Computed values

When Rh4IrGa5 intermetallic [P4/mmm] is calculated with DFT (r2SCAN), the unit cell volume (Z = 1) is 136.0 Å³.
When orthorhombic BaTiO3 is calculated with r2SCANh, the volume of the unit cell is 129.4 Å³ and the number of formula units Z is 2.